First-principles data

Formula & Symmetry & Case & Functional & Remark & Result \\
\hline
CaSc3Fe & Pm-3m & - & DFT-r2SCAN & - & Curie temperature (Tc) 289 K; mean-field ordering temperature 353 K; TCW 353 K \\
BPS4 (boron thiophosphate) & I222 & Be-for-B substitution & DFT-HSE06 & further charges may be stable & acceptor ionization energy (0/1−) 0.66 eV; (0/1−) CTL below the CBM 2.43 eV \\
Sn6SiO8 & F-43m & electrons & HSE06+SOC & - & Seebeck coefficient α for a doping density of 1e+18/cm³ at room temperature -516 μV K⁻¹; Seebeck coefficient α for a doping density of 1e+19/cm³ at room temperature -320 μV K⁻¹; Seebeck coefficient α for a doping density of 1e+20/cm³ at room temperature -141 μV K⁻¹; Seebeck coefficient α for a doping density of 1e+21/cm³ at room temperature -37 μV K⁻¹ \\
CrSi2 (chromium disilicide) & Fddd & at 300 K & DFT-r2SCAN & - & phonon frequency at 50% of cumulative κ_lat (grain size 100 nm) 220 1/cm; phonon frequency at 90% of cumulative κ_lat (grain size 100 nm) 355 1/cm \\
Fd-3m LaNi2(111) on R-3c InF3(0001) & - & - & r2SCAN+rVV10 & this method failed a lab check: work of separation & interface separation energy 3.34 J/m^2 \\
CuTa2O6 & P42/mnm & - & DFT-r2SCAN & - & ρ 8.46 g cm⁻³ \\
Rh2WO7 & P21 & - & r2SCAN+rVV10 & - & E_form -1.50 eV per atom \\
CaGeVO5 & C2/c & - & r2SCAN+U & elastically unstable & elastic stiffness constant C44 15.2 GPa; elastic stiffness constant C55 93.3 GPa; elastic stiffness constant C66 39.5 GPa; elastic stiffness constant C15 42.6 GPa; elastic stiffness constant C25 6.4 GPa; elastic stiffness constant C35 -18.7 GPa \\
In4B6O15 & R3 & - & DFT-r2SCAN & - & E_form -2.24 eV per atom \\
Cs5AlH8 & I-4 & - & r2SCAN+rVV10 & - & electron effective mass in the ab plane 2.1 m0; electron effective mass me* along the c direction 1.2 m0 \\
α-RuP4 & P21/c & - & DFT-r2SCAN & - & Vzz(Ru) 11.9 ×10²¹ V/m²; η of the EFG at Ru 0.68; unsigned quadrupole coupling constant (QCC) of Ru 133 MHz; highest ν_NQR(Ru) 37.0 MHz \\
VCo4Si5 & P3m1 & - & DFT-PBEsol & - & DOS within ~0.2 eV of EF 0.559 states/eV per atom \\
Ti2VCl6 & C2/m & - & r2SCAN+U+rVV10 & - & unsigned quadrupole coupling constant (QCC) of V 0.498 MHz; highest ν_NQR(V) 0.104 MHz \\
In2Se2S & I41md & holes & HSE06+SOC & - & maximum power factor per unit relaxation time (PF/τ) at room temperature 15 ×10¹⁰ W/(m K² s); maximum power factor per unit relaxation time (PF/τ) at 600 K 39 ×10¹⁰ W/(m K² s); maximum power factor per unit relaxation time (PF/τ) at 900 K 54 ×10¹⁰ W/(m K² s) \\
Sc3In2Te6 & C2/m & - & r2SCAN+rVV10 & - & Vzz(In) -0.69 ×10²¹ V/m²; η of the EFG at In 0.04; unsigned quadrupole coupling constant (QCC) of In 12.9 MHz; highest ν_NQR(In) 2.16 MHz \\
Li2HPO3·H2O & P21/c & Ca on Li's site, site 4e at 0.19 0.68 0.61, in equilibrium with the phases into which the crystal would decompose & r2SCAN+rVV10 with HSE06 band edges & - & defect formation energy of the +1 charge state for EF at the valence band edge -2.16 eV; defect formation energy of the 0 charge state for EF at the valence band edge 4.25 eV; defect formation energy of the -1 charge state for EF at the valence band edge 8.87 eV \\
tetragonal Sn(100)/bcc Cs(110), coincidence cell 2 & - & - & r2SCAN+rVV10 & - & interface separation energy 0.740 J/m^2; shortest film–substrate distance 3.54 angstrom; ΔΦ (Sn relative to Cs) 1.81 eV \\
ZrTiMn4 & - & (10-10) film, about 12 Å thick, with Co for the outermost Mn & DFT-PBEsol & doubtful & magnetic moment 0.06 μB/atom \\
smithsonite (zinc carbonate) & R-3c & interstitial O & DFT-HSE06 & further charges may be stable & (1+/0) CTL above the VBM 0.35 eV; donor ionization energy (1+/0) 5.47 eV; (0/2−) CTL above the VBM 2.79 eV; (0/2−) CTL below the CBM 3.04 eV \\
Sr3Y2UP6 & C2/m & at 600 K & r2SCAN+rVV10 & - & lattice thermal conductivity (κl) along [100] 4.6 W/(m·K); lattice thermal conductivity along the b axis 4.2 W/(m·K); phonon thermal conductivity parallel to c 4.1 W/(m·K) \\
SnSi3 & R3m & +0.8% biaxial strain in the (0001) plane & DFT-PBEsol & - & energy difference ΔE with respect to the unstrained lattice 1.426 meV atom⁻¹; average in-plane stress (tensile positive) 1.303 GPa \\
Ni5CuZn6 & Cmmm & - & DFT-r2SCAN & - & lightness in the CIE L*a*b* color space 78; a* coordinate in CIELAB color space 2; CIELAB b* 15; C* 15 \\
dolomite-type SrSn(BO3)2 & R-3 & holes & HSE06+SOC & - & Seebeck coefficient α for a doping density of 1e+18/cm³ at room temperature 751 μV K⁻¹; Seebeck coefficient α for a doping density of 1e+19/cm³ at room temperature 552 μV K⁻¹; Seebeck coefficient α for a doping density of 1e+20/cm³ at room temperature 355 μV K⁻¹; Seebeck coefficient α for a doping density of 1e+21/cm³ at room temperature 167 μV K⁻¹ \\
Dy5Pd2In4 & Pbam & - & DFT-r2SCAN & - & Vzz(Pd) 12.9 ×10²¹ V/m²; η of the EFG at Pd 0.42; unsigned quadrupole coupling constant (QCC) of Pd 206 MHz; highest ν_NQR(Pd) 59.8 MHz \\